{"compound": "Sm₃GaO₆ (samarium gallium oxide)", "space_group": "Cmc2₁", "method": "r2SCAN meta-GGA", "single-crystal elastic constant C44 [GPa]": 56.8, "single-crystal elastic constant C55 [GPa]": 48.7, "single-crystal elastic constant C66 [GPa]": 47.9}
{"compound": "MgCd₄S₅ (magnesium cadmium sulfide)", "space_group": "R3m", "method": "r²SCAN+rVV10", "average Bader volume of Mg [Å^3]": 6.5, "average Bader volume of Cd [Å^3]": 20.4, "average Bader volume of S [Å^3]": 31.4}
{"compound": "AgHSe", "space_group": "Cc", "method": "HSE06 hybrid DFT", "calculated lowest direct bandgap [eV]": 1.578, "median optical transition energy E_med [eV]": 5.403}
{"compound": "NaYRuH6", "space_group": "F-43m", "system": "-0.8% biaxial strain in the (111) plane", "method": "vdW-DF3-opt2", "calculated lowest direct bandgap [eV]": 2.555}
{"compound": "La12Co6Sn", "space_group": "Im-3", "method": "r2SCAN meta-GGA", "number of 5s electrons per tin atom in filled states": 1.5, "normalized first moment of the occupied Sn 5s projected density of states about EF [eV]": -7.03, "number of 5p electrons per tin atom in filled states": 3.0, "normalized first moment of the occupied Sn 5p projected density of states about EF [eV]": -1.66}
{"compound": "Cu-Au-Ga compound CuAu₄Ga₂", "space_group": "R3̄m", "method": "r2SCAN meta-GGA", "wavelength of the dip in reflectivity [nm]": 480, "R at the reflectance dip [%]": 48}
{"compound": "La8CoCu2", "space_group": "C2/m", "method": "r2SCAN meta-GGA", "Cu quadrupolar coupling constant CQ (absolute value) [MHz]": 20.3, "max. NQR freq. (Cu) [MHz]": 11.1}
{"compound": "zinc-blende BP", "method": "r2SCAN meta-GGA", "highest longitudinal piezoelectric constant e [C m⁻²]": 0.15, "maximum d33 over all directions [pC/N]": 0.4, "largest shear component of the piezoelectric strain tensor [pC/N]": 0.7, "absolute value of the hydrostatic piezoelectric charge coefficient [pC/N]": 0.0, "largest longitudinal open-circuit electric field per unit uniaxial stress [mV m/N]": 4.9, "square of the maximum thickness-mode electromechanical coupling factor [%]": 0.1}